Simulation summary

Ta2PdGa3 in P6_3/mmc, hexagonal by r²SCAN => N(E_F) 0.32 per eV per atom
Zr5Al3N in P6_3/mcm, hexagonal by r²SCAN => N(E_F) 0.62 per eV per atom
LaMo6Te8 in R-3, rhombohedral by r2SCAN+rVV10 => N(E_F) 0.63 per eV per atom
BiSc6O12 in R-3, rhombohedral by r²SCAN => N(E_F) 0.38 per eV per atom
Ca3Zn in Pnma, orthorhombic by r²SCAN => N(E_F) 0.93 per eV per atom
MnNi2AuN in P4/mmm, tetragonal by r²SCAN => N(E_F) 0.42 per eV per atom
Sr3NiRh2O9 in P-3m1, trigonal by r2SCAN+U => N(E_F) 0.29 per eV per atom
TiTaFe2 in P4/mmm, tetragonal by r²SCAN => N(E_F) 0.54 per eV per atom
Hf2NbTe in P4/mmm, tetragonal by r²SCAN => N(E_F) 0.64 per eV per atom
CeCo4B4-type erbium rhodium boride by r²SCAN => N(E_F) 0.46 per eV per atom
Ca6AgGa5 in Cmmm, orthorhombic by r²SCAN => N(E_F) 0.53 per eV per atom
Ta2NbAu in Cmmm by r²SCAN => N(E_F) 0.70 per eV per atom
U3Tl2Po6 in C2/m, monoclinic by r2SCAN+rVV10 => N(E_F) 0.49 per eV per atom
La2YAs2 in P4/mbm, tetragonal by r2SCAN+rVV10 => N(E_F) 0.76 per eV per atom
Lu in P63/mmc by r²SCAN => N(E_F) 0.81 per eV per atom
Ta3WMo2 in P4/mmm by r²SCAN => N(E_F) 0.65 per eV per atom
Mg8Ni4B in Fd-3m, cubic by r²SCAN => N(E_F) 0.29 per eV per atom
Pt5B2 in C2/c, monoclinic by r²SCAN => N(E_F) 0.37 per eV per atom
Zr2TcTl in P4/mmm, tetragonal by r²SCAN => N(E_F) 0.35 per eV per atom
NbVCP in P-6m2, hexagonal by r²SCAN => N(E_F) 0.37 per eV per atom
Ca7Al10 in R-3m, rhombohedral by r²SCAN => N(E_F) 0.31 per eV per atom
Ta5Ru in C2/m, monoclinic by r²SCAN => N(E_F) 0.66 per eV per atom
Sr4InBi in Pmmn by r²SCAN => N(E_F) 0.11 per eV per atom
lanthanum arsenide in Pm-3m, cubic by r2SCAN+rVV10 => N(E_F) 0.26 per eV per atom